In4Hf2SnO12 [P1] by DFT-r2SCAN → median ħω of optical transitions 9.008 eV, enthalpy of mixing ΔH_mix from the P1 end members In₄Sn₃O₁₂ and In₄Hf₃O₁₂ 8.200 meV atom⁻¹
WInN₃ [Pmc2₁, orthorhombic] by HSE06+BSE → median ħω of optical transitions 4.572 eV
MoO3 [P-421m] by TASK → median ħω of optical transitions 5.358 eV
NbTaTl₄Rb₂Se₈ [P4̄2m, tetragonal] by DFT-HSE06 → median ħω of optical transitions 5.191 eV
Sr₂SiGeO₆ [Pmma, orthorhombic], superlattice with a 2 + 2 repeat by DFT-HSE06 → median ħω of optical transitions 12.59 eV
CuNaSe [Cmme, orthorhombic] by DFT-r2SCAN (remark: doubtful: it relaxed to a cell whose proportions differ from the given one's by over 8%) → median ħω of optical transitions 5.315 eV
sillimanite (Al₂SiO₅) by DFT-PBEsol → median ħω of optical transitions 12.47 eV
AlLuO₃ [R3m, rhombohedral] by Hartree-Fock → median ħω of optical transitions 20.89 eV